Calculated properties

formula; symmetry; method; result
LiIO3; P63; vdW-DF3-opt2; "cell volume V 128.6 Å³; number of formula units Z 2"
Y4SbTe2S; P2/m, no. 10; r2SCAN+rVV10; conventional cell volume (Z = 1) 217.0 Å³
titanium iron telluride (Ti3FeTe6); R-3, no. 148; r2SCAN+rVV10; "unit cell volume (hexagonal axes) 695.1 Å³; number of formula units Z 3"
barium rhodium niobium oxide (Ba2RhNbO6); Fm-3m, no. 225; DFT-r2SCAN; unit-cell volume (Z = 4) 531.5 Å³
Fe-Co-Al compound FeCo2Al4; I4/mmm, no. 139; DFT-PBEsol; "volume of the unit cell 178.0 Å³; number of atoms in the cell 14"
Ru-Co-Rh compound Ru2CoRh3; P3m1, no. 156; PET-OMat-S (machine-learned potential); cell volume (Z = 1) 80.98 Å³
Ag-Cu-Bi compound AgCuBi; F-43m, no. 216; DFT-HSE06; "conventional cell volume (12 atoms) 255.1 Å³; volume per atom 21.25 Å³"
X1-Tm2SiO5; -; DFT-r2SCAN; unit cell volume (32 atoms) 385.9 Å³